| compound | symmetry | case | theory | calculated VBM–CBM gap [eV] | experimental value |
|---|---|---|---|---|---|
| vacancy-ordered double perovskite Cs₂SnCl₆ | Fm3̄m | -0.5% isotropic strain within the (001) plane | DFT-LDA | 2.4 | unstrained Cs2SnCl6 (vacancy-ordered double perovskite, Fm-3m): band gap 3.9 eV |